DFT results

- CuInTeS in I2₁2₁2₁: r²SCAN+SOC (remark: The undoped crystal's own electrons and holes change the coefficient by 10 μV/K or more up to 10¹⁸ per cm³ at 300 K, up to 10¹⁹ at 600 K and up to 10²⁰ at 900 K, and the second set's often at heavier doping and lower temperature too. Those values, of which some even have their sign reversed, hang on the gap, and on giving electrons and holes the same relaxation time. r2SCAN usually makes a gap too narrow. HSE06 gives these bands a gap of 0.71 eV) undoped conductivity over relaxation time (a, 300 K) 0.045 ×10¹⁸ per Ω m s, undoped conductivity over relaxation time (a, 600 K) 0.50 ×10¹⁸ per Ω m s, undoped conductivity over relaxation time (a, 900 K) 1.4 ×10¹⁸ per Ω m s, undoped conductivity over relaxation time (b, 300 K) 0.041 ×10¹⁸ per Ω m s, undoped conductivity over relaxation time (b, 600 K) 0.49 ×10¹⁸ per Ω m s, undoped conductivity over relaxation time (b, 900 K) 1.5 ×10¹⁸ per Ω m s
- MgRuGe₂ in Cmcm: r2SCAN permittivity at 633 nm (ε1) 13, permittivity at 633 nm (ε2) 18
- cubic HfW₂(110) deposited on bcc W(110): r²SCAN+rVV10 work of separation 5.59 J/m², shortest distance across 2.66 Å, contact potential -0.878 eV
- Ba₂MgV₂Si₄O₁₄ in P1: r²SCAN+U formation energy -3.00 eV per atom
- NaAgTiCl₆ in P312: r²SCAN+rVV10 energy above hull 31 meV/atom, cohesive energy 3.55 eV/atom, density 3.00 g/cm³
- BiP₂O₇ in P2₁: r2SCAN volume 15.2 Å³ per atom
- Co3Al2Si3 in P-1: r2SCAN density 5.43 g/cm³
- P in Pm: r²SCAN+rVV10 and r²SCAN electron Frohlich coupling 0.040, electron polaron binding 1.4 meV, electron polaron mass 0.68 m_e, hole Frohlich coupling 0.036, hole polaron binding 1.3 meV, hole polaron mass 0.67 m_e